Computed values

When POCl3 (Cmc21) is calculated with rev-vdW-DF2, the calculated band gap is 4.4 eV.
We ran r2SCAN+rVV10 on metaboric acid (No. 4) and found that its calculated band gap is 7.2 eV.
We ran DFT (r2SCAN) on KLiV₂O₆ (No. 43) and found that its calculated band gap is 3.2 eV.
We ran DFT (PBEsol) on magnesium oxide ([001] axis strained uniaxially by -0.8%) and found that its calculated band gap is 4.7 eV. When unstrained MgO (magnesia, Fm-3m) is measured, the band gap is 7.8 eV.
We ran hybrid DFT (HSE06) on thallium bismuth sulfide (No. 166) and found that its calculated band gap is 0.7 eV. Experimentally, it has a band gap of 0.4 eV.
We ran hybrid DFT (HSE06) on GeSiO₃ (No. 148) and found that its calculated band gap is 3.8 eV.
When Mg2CuGa3 (P63/mmc) is calculated with DFT (r2SCAN), the calculated band gap is 0.0 eV.
When HfNbSi (No. 156) is calculated with DFT (r2SCAN), the calculated band gap is 0.0 eV.